First-principles data

trigonal LiYb3Cd2 [P-3m1]; r2SCAN meta-GGA; colour CIELAB (L*) 78; colour CIELAB (a*) 7; colour CIELAB (b*) 5; colour CIELAB (C*) 9
β-Li3Sb(100) on cubic GaSb(110); r2SCAN+rVV10; work of separation 0.65 J/m²; shortest distance across 2.67 Å; interface dipole -1.95 eV
Li3NbO4 [I-43m], interstitial Nb; HSE06 hybrid DFT; transition level above valence band (+2/0) 4.19 eV; transition level below conduction band (+2/0) 1.45 eV; transition level above valence band (0/-1) 4.44 eV; transition level below conduction band (0/-1) 1.20 eV
rhombohedral RbIF2 [R-3m]; r2SCAN shifted to the HSE06 gap + SOC; refractive index at long wavelengths 1.58; electronic permittivity 2.49; refractive index at 589 nm 1.60; birefringence at long wavelengths 0.225; birefringence at 589 nm 0.242; Abbe number 36
orthorhombic La3Au2In9 [Immm]; r2SCAN meta-GGA; electrons per atom (filled shells, La 5d) 2.2; band centre from the Fermi level (filled shells, La 5d) -2.09 eV; electrons per atom (filled shells, La 4f) 0.1; band centre from the Fermi level (filled shells, La 4f) -1.54 eV; electrons per atom (filled shells, Au 5d) 9.6; band centre from the Fermi level (filled shells, Au 5d) -4.94 eV
Pt2ZnAl [I4/mmm]; r2SCAN meta-GGA; reflectance (450 nm) 43 %; reflectance (550 nm) 49 %; reflectance (633 nm) 58 %; reflectance (650 nm) 59 %
monoclinic Cs2Tm2US6 [C2/m]; r2SCAN+rVV10 (remark: 4f levels left out); energy above hull 0.0 meV/atom; density 5.13 g/cm³; net moment without 4f moments 0.00 μB per formula unit; formation energy with spin-orbit coupling -2.072 eV/atom
triclinic Zn6VO4(PO4)3 [P1]; r2SCAN meta-GGA; electrons per atom (filled shells, Zn 3d) 9.9; band centre from the valence band top (filled shells, Zn 3d) -4.02 eV; electrons per atom (filled shells, V 3d) 2.9; band centre from the valence band top (filled shells, V 3d) -3.05 eV; electrons per atom (filled shells, P 3p) 1.0; band centre from the valence band top (filled shells, P 3p) -5.11 eV